DFT results

At the HSE06 level, EuTiO3 (space group #221) shows a theoretical minimum vertical gap between the valence and conduction bands of 0.62 eV.
At the HSE06 level, C13H8BrNO3S (space group #2) shows a theoretical minimum vertical gap between the valence and conduction bands of 2.62 eV and a theoretical band gap with SOC of 2.59 eV.
At the HSE06 level, PdCrTaO6 (space group #102) shows a theoretical minimum vertical gap between the valence and conduction bands of 1.98 eV and a theoretical band gap with SOC of 1.87 eV.
At the HSE06 level, BaVO2(PO4) (space group #14) shows a theoretical minimum vertical gap between the valence and conduction bands of 4.19 eV and a theoretical band gap with SOC of 4.10 eV.
At the r2SCAN+U level, SrNiO2 (space group #63) shows a theoretical minimum vertical gap between the valence and conduction bands of 1.64 eV.
According to HSE06, CaAl2Se4 (space group #66) has a theoretical minimum vertical gap between the valence and conduction bands of 4.06 eV and a theoretical band gap with SOC of 3.85 eV.
According to HSE06, KCr3MnH12 (space group #1) has a theoretical minimum vertical gap between the valence and conduction bands of 1.79 eV.
According to HSE06, BaLaZnRuO6 (space group #1) has a theoretical minimum vertical gap between the valence and conduction bands of 2.68 eV.
At the HSE06 level, KLiRu2O8 (space group #12) shows a theoretical minimum vertical gap between the valence and conduction bands of 1.19 eV.
At the r2SCAN+rVV10 level, NbSe2I2 (space group #12) shows a theoretical minimum vertical gap between the valence and conduction bands of 1.24 eV and a theoretical band gap with SOC of 1.14 eV.
According to HSE06, Mg(BF4)2 (space group P4/nnc) has a theoretical minimum vertical gap between the valence and conduction bands of 10.43 eV.
According to HSE06, C15H15NO5 (space group P-1) has a theoretical minimum vertical gap between the valence and conduction bands of 3.47 eV and a theoretical band gap with SOC of 3.42 eV.
At the r2SCAN level, Pb2BiVO6 (space group Pnma) shows a theoretical minimum vertical gap between the valence and conduction bands of 3.11 eV and a theoretical band gap with SOC of 2.68 eV.
At the HSE06 level, MnSb2F12 (space group P-1) shows a theoretical minimum vertical gap between the valence and conduction bands of 4.64 eV and a theoretical band gap with SOC of 4.64 eV.
At the HSE06 level, Zn2Sc2O5 (space group #160) shows a theoretical minimum vertical gap between the valence and conduction bands of 4.25 eV, a density ρ of 4.54 g/cm3 and a ΔE vs. competing phases of 100 meV/atom.
At the HSE06 level, anti-Ruddlesden–Popper Ca4As2O (space group I4/mmm) shows a theoretical minimum vertical gap between the valence and conduction bands of 2.20 eV.
According to HSE06, CoBO3 (space group #15) has a theoretical minimum vertical gap between the valence and conduction bands of 3.54 eV.
According to HSE06, LiAg3Si2O6 (space group #12) has a theoretical minimum vertical gap between the valence and conduction bands of 2.52 eV.
According to HSE06, ZnBeSi2O6 (space group #72) has a theoretical minimum vertical gap between the valence and conduction bands of 6.44 eV and a theoretical band gap with SOC of 5.99 eV.
At the HSE06 level, RbBe2ScCl8 (space group R-3) shows a theoretical minimum vertical gap between the valence and conduction bands of 4.45 eV and a theoretical band gap with SOC of 4.41 eV.
At the HSE06 level, GaC2H6TeBr (space group #1) shows a theoretical minimum vertical gap between the valence and conduction bands of 2.89 eV.
According to HSE06, orthorhombic SrBi4Ti4O15 has a theoretical minimum vertical gap between the valence and conduction bands of 4.16 eV, a theoretical band gap with SOC of 3.69 eV and a theoretical direct gap Eg,dir with spin-orbit coupling included of 3.76 eV.
According to GW (G₀W₀@r2SCAN), Ca2Al2O5 (space group #46) has a theoretical minimum vertical gap between the valence and conduction bands of 6.40 eV, a quasiparticle renormalization factor Z at the VBM of 0.80 and a Z factor at the conduction band edge of 0.85.
At the HSE06 level, Fr3CoO3 (space group #11) shows a theoretical minimum vertical gap between the valence and conduction bands of 3.17 eV and a theoretical band gap with SOC of 3.17 eV.